| Compound | Symmetry | System | Theory | Remark | Result |
|---|---|---|---|---|---|
| K₃Tb₂SbTe₆ | C2/m | - | HSE06 | 4f levels left out | calculated smallest valence-to-conduction band separation at the same k-point 2.56 eV; calculated energy gap including spin-orbit interaction 2.27 eV; calculated min. direct gap (incl. SOC) 2.36 eV |
| Li2PuBr6 | P-31m | - | r2SCAN+rVV10 | - | μ_0M_s 0.18 T |
| Pt₄Au₅ | I4/mmm | - | r²SCAN | - | DOS at the Fermi level (SOC included) 0.61 per eV per atom |
| RbBiNiBr₆ | P312 | - | r2SCAN+U+rVV10 | - | abs(m_spin) on Ni (SOC) 1.66 μ_B; total spin magnetization with SOC 2.00 μB per formula unit |
| BeZnTe₂ | P3m1 | neutral Te antisite on the Zn site (TeZn), 36-atom host supercell, chemical potentials taken from the elemental phases | HSE06 | - | defect formation energy 3.45 eV |
| ThIr₃B | Pm-3m | - | r²SCAN | - | bulk modulus 237 GPa |
| Nb₂VSb | P4₂/mmc | - | r²SCAN | - | calculated energy gap including spin-orbit interaction 0.00 eV |
| double perovskite Ba₂ScTaO₆ | - | Ba vacancy (VBa), growth conditions most conducive to defect formation | r2SCAN with HSE06 band edges | further charges may be stable | defect formation enthalpy with the Fermi energy at midgap 0.43 eV |
| Sc5ZnIn3 | P63/mcm | - | r²SCAN | - | ωp 1.68 eV; root-mean-square Fermi velocity 1.78 ×10⁵ m/s; bulk resistivity × electron mean free path 34.9 ×10⁻¹⁶ Ω m²; ωp,min 1.55 eV; maximum plasma energy ħω_p 1.92 eV; ρ × λ (best axis) 28.6 ×10⁻¹⁶ Ω m² |
| La₄YSe₅ | I4/m | - | r2SCAN+rVV10 | - | 400–700 nm absorption cross section per volume of a sphere in water in the small-particle limit 38 μm²/μm³; 700–1350 nm absorption cross section per volume of a sphere in water in the small-particle limit 16 μm²/μm³ |
| A-site-ordered perovskite LaCu₃Ru₄O₁₂ | - | (100) surface plane, outermost layer 2 O, subsurface 2 O and 4 Ru | r²SCAN | - | work function Φ 4.82 eV |
| Ti₂IrAu | P4/mmm | - | r²SCAN | - | bare intraband plasma frequency ħω_p 4.46 eV; minimum unscreened plasma energy over polarizations 2.97 eV; lowest plasmon excitation energy 12.43 eV; solar absorptance αs (opaque) 41 %; fraction of daylight transmitted by a 10-nm-thick film 24 %; spectral width of the indefinite-permittivity range 0.00 eV |
| Mo₂VSe₆ | Cm | nanosheet, number of layers: 2 | rVV10 | - | cleavage energy Ecl 0.50 J m⁻² |
| SrS₂ | I4/mcm | at T = 300 K | r²SCAN | - | median phonon mean free path for heat conduction 22 nm; median velocity of the phonons responsible for heat conduction 3.0 km/s; median relaxation time of heat-carrying phonons 7.1 ps |
| Ba2Zn3Ga | Pmm2 | - | HSE06 | - | calculated bandgap energy 0.00 eV |
| RbMgCoCl5 | C2/c | - | HSE06 | - | calculated bandgap energy 4.79 eV |
| NaFeTc₂O₈ | C2/m | - | r²SCAN | - | mean combined spin moment of each Fe atom and the polarization it induces 2.99 μ_B |
| Ni₂AuGa₂ | P4/mbm | - | r²SCAN | - | average net Bader charge per Ni atom -0.27 e; average net Bader charge per Au atom -0.40 e; average net Bader charge per Ga atom 0.47 e |
| Cr₃FePd₁₂ | P4/mmm | - | r²SCAN | - | maximum spin moment within an atomic sphere 3.60 μ_B |
| MgO | R-3m | - | r²SCAN | - | one-dimensional r.m.s. amplitude of vibration of magnesium atoms at 0 K 0.047 Å; one-dimensional r.m.s. amplitude of vibration of oxygen atoms at 0 K 0.051 Å |
| MgHgTe₂ | I-42d | Te antisite on the Hg site (TeHg) | HSE06 | - | transition level ε(+/2+) measured from the VBM 0.35 eV; transition level ε(+/2+) measured down from the CBM 1.28 eV; transition level ε(0/+) measured from the VBM 0.51 eV; transition level ε(0/+) measured down from the CBM 1.13 eV; transition level ε(2−/0) measured from the VBM 1.34 eV; transition level ε(2−/0) measured down from the CBM 0.30 eV |
| Cs₂NiCrSe₄ | C2/c | - | HSE06 | - | calculated smallest valence-to-conduction band separation at the same k-point 1.46 eV |
| HfB2O5 | P21/c | - | r²SCAN | - | cohesive energy including spin-orbit coupling 7.11 eV/atom |
| Mg₄In₂Ga | Immm | - | r²SCAN | - | ωp 5.93 eV; root-mean-square Fermi velocity 10.8 ×10⁵ m/s; bulk resistivity × electron mean free path 16.3 ×10⁻¹⁶ Ω m²; ωp,min 3.23 eV; maximum plasma energy ħω_p 7.56 eV; ρ × λ (best axis) 11.0 ×10⁻¹⁶ Ω m² |